Computed values

Q: What does r2SCAN+rVV10 shifted to the HSE06 gap give for C5H6N6 in P2/c?
A: The refractive index extrapolated to infinite wavelength is 1.70, the ion-clamped dielectric constant is 2.87, the refractive index at 589 nm is 1.72, the double refraction at long wavelengths is 0.134, the birefringence (λ = 589 nm) is 0.144 and the constringence is 42.